DFT results

According to r²SCAN, Rh6WTi in P-6m2, No. 187 has an average Bader charge of Ti of 1.55 e, an average Bader charge of W of 1.08 e and an average Bader charge of Rh of -0.44 e.
At the r²SCAN level, ThCrSrN4 in P2_1/m, No. 11 shows an average Bader charge of Sr of 1.57 e, an average Bader charge of Cr of 1.73 e, an average Bader charge of Th of 2.48 e and an average Bader charge of N of -1.44 e.
According to r²SCAN, Sc2IO6 in P4_2/mnm, No. 136 has an average Bader charge of Sc of 2.13 e, an average Bader charge of I of 3.09 e and an average Bader charge of O of -1.23 e.
According to r²SCAN, Ir2Tm in Fd-3m, No. 227 has an average Bader charge of Tm of 1.67 e and an average Bader charge of Ir of -0.84 e.
According to r²SCAN, Sc2Zn in Pnma has an average Bader charge of Sc of 1.27 e and an average Bader charge of Zn of -2.54 e.
According to r²SCAN, GaSc2Sb in Cmcm, No. 63 has an average Bader charge of Sc of 1.54 e, an average Bader charge of Ga of -1.43 e and an average Bader charge of Sb of -1.65 e.
According to r²SCAN, Rh2In3 in Immm has an average Bader charge of Rh of -0.81 e and an average Bader charge of In of 0.54 e.
According to r²SCAN+U, Cs2V5O13 in I4mm has an average Bader charge of Cs of 0.92 e, an average Bader charge of V of 2.25 e and an average Bader charge of O of -1.01 e.
According to r²SCAN, RhTi2N in R-3m, No. 166 has an average Bader charge of Ti of 1.55 e, an average Bader charge of Rh of -1.25 e and an average Bader charge of N of -1.84 e.
At the r²SCAN level, Mo2W3V2 in C2/m, No. 12 shows an average Bader charge of V of 0.66 e, an average Bader charge of W of -0.25 e and an average Bader charge of Mo of -0.29 e.
At the r²SCAN+rVV10 level, Nb6LaKCl18 in R3, No. 146 shows an average Bader charge of K of 0.90 e, an average Bader charge of La of 2.13 e, an average Bader charge of Nb of 1.39 e and an average Bader charge of Cl of -0.63 e.
According to r²SCAN, Zn7Mg4Sc in P3m1, No. 156 has an average Bader charge of Sc of 1.45 e, an average Bader charge of Mg of 1.47 e and an average Bader charge of Zn of -1.05 e.
At the r²SCAN level, ordered AgGa0.25Al0.75 in C2/m, No. 12 shows an average Bader charge of Ag of -0.57 e, an average Bader charge of Ga of -0.07 e and an average Bader charge of Al of 0.78 e.
According to r²SCAN, Co2Zr3Si7 in P2/m, No. 10 has an average Bader charge of Zr of 1.56 e, an average Bader charge of Co of -1.44 e and an average Bader charge of Si of -0.26 e.
According to r²SCAN+rVV10, Ruddlesden–Popper Pb2Cs3Br7 has an average Bader charge of Cs of 0.88 e, an average Bader charge of Pb of 1.17 e and an average Bader charge of Br of -0.71 e.
According to r²SCAN, Bi2La4O9 in P1, No. 1 has an average Bader charge of La of 2.13 e, an average Bader charge of Bi of 1.78 e and an average Bader charge of O of -1.34 e.